r²SCAN+D3(BJ) predicts that triclinic PtS₂Cl₆ (P1̄, No. 2) (at p = 2 GPa) has a longest distance from Pt to its first shell of neighbours of 2.303 Å and a change in volume of -9.072 %.